| Compound | Space group | Method | Result |
|---|---|---|---|
| ordered Si0.5Ge0.375Sn0.125 | P3m1, No. 156 | MACE-MPA-0 (machine-learned potential) | lowest optical phonon at the zone centre (negative if imaginary) 56.79 cm⁻¹ |
| CoN | F-43m | DFT (r2SCAN) | bulk modulus 198 GPa |